DFT results

With r²SCAN+U+rVV10, we obtain for CaMn₂O₄ in Cmcm a calculated band gap of 0.31 eV.
Calculations on CdCl2-type CdBr2 in R-3m (+1.5% uniaxial strain along [11-20]) with LDA (remark: doubtful) yield a hole mass (harmonic mean over directions) of 1.060 m_e.
With r2SCAN, we obtain for RbPaF₆ in Cmme a density of 4.97 g/cm³, an energy above competing phases of -37 meV/atom and a cohesive energy of 5.45 eV/atom.
With PET-OMat-S (machine-learned potential), we obtain for cubic cadmium fluoride ((001)-plane biaxial strain: +1.5%) an energy relative to the unstrained cell of 3.211 meV/atom and a mean in-plane stress, positive in tension of 2.499 GPa.